First-principles data

DFT-r2SCAN run on Dy2Ru3Ga9 [Cmcm] finished: dysprosium 5d occupation number per atom = 2.2, dysprosium 5d band centre (filled states only, Fermi level at zero) = -2.68 eV, ruthenium 4d occupation number per atom = 7.5, ruthenium 4d band centre (filled states only, Fermi level at zero) = -2.16 eV, gallium 4s occupation number per atom = 1.0, gallium 4s band centre (filled states only, Fermi level at zero) = -6.70 eV
DFT-PBEsol run on TiTa4Mo [C2/m], -1.5% uniaxial strain along [100] finished: minimum optical phonon frequency ω_min at the Γ point (imaginary modes negative) = 103.6 cm^-1
r2SCAN+rVV10 run on AgPb2Br5 [C2/c] finished: cv at 298 K = 0.213 J/(g K)
DFT-HSE06 run on 4H-SiC [P63mc], Si on C's site next to interstitial H finished: E_bind (> 0 is attractive) for Si(C)^{0} + H(i)^{+1} ⇌ (Si(C)-H(i))^{+1} = 0.45 eV, E_bind (> 0 is attractive) for Si(C)^{0} + H(i)^{-1} ⇌ (Si(C)-H(i))^{-1} = 0.29 eV
OFR2 run on InYTe2 [P4/mmm] finished: density of states within about 0.4 eV of the Fermi energy = 0.316 states/eV per atom
DFT-r2SCAN run on Ac2SeF4 [R-3m] finished: fluorine 2p occupation number per atom = 5.4, DOS-weighted average of E − E_VBM over occupied F 2p states = -4.68 eV
r2SCAN + spin-orbit coupling run on LiBeSb [P63mc] (remark: The undoped crystal's own electrons and holes change the coefficient by 10 μV/K or more up to 10¹⁸ per cm³ at 900 K, and the second set's often at heavier doping and lower temperature too. Those values hang on the gap, and on giving electrons and holes the same relaxation time. r2SCAN usually makes a gap too narrow. HSE06 gives these bands a gap of 1.12 eV) finished: intrinsic thermopower at 600 K with a scattering rate proportional to the density of states = 637 μV/K, intrinsic thermopower at 900 K with a scattering rate proportional to the density of states = 428 μV/K
r2SCAN+rVV10 run on YGe(001)/Bi(0001) interface finished: ideal work of separation (W_sep) = 0.863 J/m2, shortest distance across the interface = 2.99 Å, Φ(YGe) − Φ(Bi) = -0.920 eV
a dielectric-dependent hybrid + spin-orbit coupling run on β-(AlxGa1−x)2O3 (x = 0.25)/β-(AlxIn1−x)2O3 (x = 0.75) heterostructure, (−201) orientation, at the in-plane lattice constant of β-Al1.5In0.5O3 (remark: this method failed a lab check: barrier for holes) finished: barrier height for holes going from β-Al0.5Ga1.5O3 to β-Al1.5In0.5O3 = 0.085 eV
DFT-PBEsol run on MnPdNiGa(100) surface [I-4m2], 5.7 Å film finished: density of states within about 0.2 eV of the Fermi energy = 0.595 states/eV per atom, near-EF spin polarization = -19.97 %, largest atomic spin magnetic moment = 4.064 μ_B
r2SCAN+rVV10 run on TlAlSnTe3 [Cmcm] finished: thallium 6s occupation number per atom = 1.9, DOS-weighted average of E − E_VBM over occupied Tl 6s states = -5.62 eV, thallium 6p occupation number per atom = 1.1, aluminum 3p occupation number per atom = 1.8, tin 5s occupation number per atom = 1.9, DOS-weighted average of E − E_VBM over occupied Sn 5s states = -6.17 eV
DFT-r2SCAN run on PtSnSe [Pca21], at 600 K finished: frequency below which phonons contribute 50% of κL = 46 cm^-1, frequency below which phonons contribute 90% of κL = 86 cm^-1